Simulation summary

Crystal	Symmetry	Theory	Result
C₃₄H₃₂N₂S₂	P1̄	r²SCAN+rVV10 shifted to the HSE06 gap	n(589 nm) at 36° from the a axis 1.60; refractive index at 589 nm in a direction 36° from the b axis 1.98; refractive index at 589 nm at 45° to the c axis 3.52
Sr3Ta2ZrO9	P-3m1	rev-vdW-DF2	ΔEf -3.2 eV per atom